Computed values

Compound	Space group	Theory	Result
Ta4Nb4Rh	I4/mmm	r2SCAN	absolute value of the nuclear quadrupole coupling constant of niobium 32.7 MHz; max. NQR freq. (Nb) 5.45 MHz; Rh-site V_zz 10.4 ×10²¹ V/m²; Rh quadrupolar asymmetry parameter η_Q 0.00
SrHfSiO5	C2/c	r2SCAN	position of the strongest infrared absorption band 578 1/cm; intensity of the strongest infrared line 1262 km/mol; total intensity of the IR-active modes 7484 km/mol; wavenumber of the highest-lying longitudinal polar phonon 981 1/cm